Computed values

| Crystal | Symmetry | Method | Result |
|---|---|---|---|
| Pd2CoNiSb8 | #2 | rVV10 | unit cell volume (Z = 1) 274.8 Å³ |
| Föppl-structure lithium peroxide | - | r²SCAN | unit cell volume (Z = 2) 63.68 Å³; volume per atom 7.960 Å³ |
| ZnRh2In | Fm-3m | LDA | unit cell volume 230.1 Å³; number of formula units Z 4 |
| MgGa5 | #155 | PET-OMAD-S (machine-learned potential) | unit cell volume (hexagonal axes) 323.7 Å³; number of atoms in the cell 18; volume per atom 17.98 Å³ |
| UNi5 | #216 | GAM | unit cell volume (Z = 4) 315.9 Å³ |
| indium nitride | - | vdW-DF-cx | unit cell volume 64.28 Å³; number of formula units Z 2 |
| TlPbSCl | #36 | r²SCAN | unit cell volume (Z = 4) 466.2 Å³; volume per atom 29.14 Å³ |
| In4AlPAs4 | #160 | r²SCAN | unit cell volume (hexagonal axes, 30 atoms) 802.7 Å³; volume per atom 26.76 Å³ |
| AuAgZnIn | #216 | HSE06 | unit cell volume 287.2 Å³; number of formula units Z 4 |
| TaVO5 | #11 | PBEsol | unit cell volume 179.6 Å³; number of atoms in the cell 14 |
| Ge5S2Se3 | #12 | PBE | unit cell volume (20 atoms) 430.5 Å³; volume per atom 21.52 Å³ |
| manganese(III) fluoride | #175 | HSE06 | unit cell volume 189.0 Å³; number of atoms in the cell 12 |